Computed values

r2SCAN+U predicts that Cs2F12Fe3Zn (C2/m) has a cell volume (Z = 2) of 573.5 Å³ and a volume per atom of 15.93 Å³.
r2SCAN+rVV10 predicts that Cd3Se2Te (P-3m1) has a unit cell volume (Z = 1) of 146.5 Å³.
HSE06 predicts that AlCrO12Ta2Ti2 (Cmmm) has a cell volume V of 376.9 Å³ and a number of formula units Z of 2.
r2SCAN+rVV10 gives AsGePZn (I2_12_12_1) a volume of the conventional unit cell of 335.0 Å³ and a number of atoms in the cell of 16.